Calculated properties

We ran r2SCAN+SOC on the (10$\bar{1}$0) surface of HfAu$_2$Al [P6$_3$/mmc, no. 194] (7.6 Å film) (remark: doubtful: it includes the strain energy of another functional's geometry) and found that its surface energy per unit area is 1.76 J/m^2. When AgGa5Te8 [C2] is calculated with HSE06 with spin–orbit coupling, the Seebeck coeff. (intrinsic, 3rd most conductive direction, 300 K) is -472 uV/K, the Seebeck coeff. (intrinsic, 3rd most conductive direction, 600 K) is -251 uV/K and the Seebeck coeff. (intrinsic, 3rd most conductive direction, 900 K) is -178 uV/K. We ran DFT-r2SCAN on Cs$_2$KRhF$_6$ [Fm$\bar{3}$m, no. 225] and found that its vibrational free energy at 50 K is 39 meV atom⁻¹, its vibrational free energy at 100 K is 34 meV atom⁻¹, its vibrational free energy at 200 K is 14 meV atom⁻¹, its vibrational free energy at 298 K is -15 meV atom⁻¹, its vibrational free energy at 600 K is -147 meV atom⁻¹ and its vibrational free energy at 1000 K is -380 meV atom⁻¹. We ran r2SCAN+rVV10 on KNbSe$_2$ [Cm, no. 8] and found that its modulus of rigidity (G) is 33 GPa and its tensile modulus is 84 GPa. We ran DFT-r2SCAN on Ba2Ni9B6 [R-3c] and found that its modulus of rigidity (G) is 51.2 GPa, its tensile modulus is 138 GPa, its Poisson ratio is 0.35, its density is 6.98 g/cc, its bulk modulus (K) is 151 GPa and its universal anisotropy index (5G_V/G$_R$ + K$_V$/K$_R$ − 6) is 2.6. When Ca$_5$In$_6$ [Immm, no. 71] is calculated with DFT-r2SCAN, the ΔE$_f$ is -0.48 eV per atom. We ran DFT-r2SCAN on Hf4SnSiC2 [P-6m2] (remark: metallic, and in good metals electrons carry most of the heat) and found that its κ$_{el}$ at 300 K from the Wiedemann–Franz relation is 29 W m-1 K-1, its bulk-to-shear modulus ratio is 1.53, its longitudinal sound velocity v$_L$ is 5.15 km s⁻¹, its transverse acoustic velocity is 3.05 km s⁻¹, its average speed of sound is 3.37 km s⁻¹, its characteristic Debye temperature Θ is 396 K and its κ$_{ph}$,min is 0.97 W m-1 K-1. When OsSbSe [P2$_1$/c, no. 14] is calculated with DFT-r2SCAN, the ΔE$_f$ is -0.24 eV per atom.